DFT results

HSE12 predicts that Rh (R-3m) has a volume of the conventional unit cell (hexagonal axes) of 121.3 Å³, a number of atoms in the cell of 9 and a volume per atom of 13.48 Å³. DFT-LDA predicts that Y3NiAl3Ge2 (P-62m, hexagonal) has a volume of the conventional unit cell of 164.5 Å³ and a number of formula units Z of 1. N12 gives Ca2CuAuZn4Sn2 (Amm2, orthorhombic) (remark: doubtful: it relaxed to a cell whose proportions differ from the given one's by over 8%) a unit cell volume (20 atoms) of 404.7 Å³. SevenNet-l3i5 (machine-learned potential) gives VRu7 (P-6m2) a volume of the conventional unit cell (Z = 1) of 111.1 Å³.